| Compound | Symmetry | Case | Theory | Remark | Result |
|---|---|---|---|---|---|
| Ba4CaTe5 | I4/mmm | - | PBEsol | - | lowest optical phonon at the zone centre (negative if imaginary) 25.18 cm⁻¹; mean electronic relative permittivity 6.401; long-wavelength refractive index (mean over directions) 2.530 |
| Zn2SiO4(110) surface | I-42d | terminated by O over O and Zn, from the bulk band edges | r2SCAN | - | surface electron affinity 5.30 eV |
| Ag2AlFeCl6I2 | P1 | 2 + 2 superlattice | PBEsol | - | theoretical band gap 0.63 eV |
| Ni7Pd | P4/mmm | - | r2SCAN | - | volume 11.1 Å³/atom |
| Cs2RbIn9 | I-4m2 | - | r2SCAN | - | formation energy -0.27 eV/atom |
| Ba5Bi2O2 | C2/m | holes | r2SCAN with spin–orbit coupling | The undoped crystal's own electrons and holes change the coefficient by 10 μV/K or more up to 10¹⁹ per cm³ at 900 K, and the second set's often at heavier doping and lower temperature too. Those values hang on the gap, and on giving electrons and holes the same relaxation time. r2SCAN usually makes a gap too narrow. HSE06 gives these bands a gap of 1.11 eV | Seebeck coefficient at 300 K (doping 1e+18 per cm³) 592 μV/K; Seebeck coefficient at 300 K (doping 1e+19 per cm³) 397 μV/K; Seebeck coefficient at 300 K (doping 1e+20 per cm³) 225 μV/K; Seebeck coefficient at 300 K (doping 1e+21 per cm³) 82 μV/K |
| Cu4AgAl3 | Pmma | - | r2SCAN | - | absorption of a small sphere in water (400 to 700 nm) 13 μm²/μm³; absorption of a small sphere in water (700 to 1350 nm) 5.0 μm²/μm³ |
| Ni3Cu | P4/mmm | - | r2SCAN | - | plasma frequency 4.95 eV; rms Fermi velocity 3.67 ×10⁵ m/s; resistivity times mean free path 8.31 ×10⁻¹⁶ Ω m²; lowest plasma frequency 4.03 eV; highest plasma frequency 5.35 eV; resistivity times mean free path along best axis 7.00 ×10⁻¹⁶ Ω m² |
| Bi2CmTiNbO9 | P21 | - | r2SCAN | - | mean Bader charge (Bi) 1.99 e; mean Bader charge (Cm) 2.14 e; mean Bader charge (Ti) 2.33 e; mean Bader charge (Nb) 2.84 e; mean Bader charge (O) -1.25 e |
| TlCuNpBr6 | P-31c | - | r2SCAN+U+rVV10 | - | energy above hull 56 meV/atom; density 5.46 g/cm³; formation energy with spin-orbit coupling -1.178 eV/atom |
| BaPu2O6 | P-31m | - | r2SCAN | - | volume 17.9 Å³/atom |
| Ba3LaMn2O8 | Amm2 | - | r2SCAN+U | has imaginary modes; may be too low, without LO-TO splitting | highest phonon frequency 567 cm-1 |